With DFT-PBEsol, we obtain for the (010) surface of FeAuSb4 (P21/c) (9.6 Å film) a surface formation energy of 0.70 J/m².

Calculations on a (100) slab of orthorhombic BaMgAl2Si (#44) (9.0 Å thin film) with DFT-PBEsol yield a surface formation energy of 0.78 J/m².

Calculations on a (041) slab of orthorhombic TmMn4Si2 (#65) with DFT-r2SCAN yield a surface formation energy of 1.55 J/m².

With DFT-r2SCAN, we obtain for a (10-10) slab of rhombohedral YBi3O6 (#148) (remark: perhaps lowered by a distortion) a surface formation energy of 0.38 J/m².